Sr₂Pb₂ErCu₃O₈ (space group P4/mmm) | HSE06 (remark: 4f moments left out) | largest magnitude of the magnetisation integrated over one Cu-centred atomic sphere: 0.67 Bohr magnetons